## Al2AuBaZn (I4mm)
DFT (PBEsol) results
remark: without LO-TO splitting
maximum zone-center phonon frequency (no LO-TO splitting): 242 cm⁻¹

## Hf2Ir3Rh3 (Pmmm)
r2SCAN meta-GGA results
modulus of rigidity: 147 GPa
Young modulus: 373 GPa
Poisson coefficient: 0.27
density ρ: 17 g/cm³
B: 269 GPa
universal anisotropy index A^U: 0.54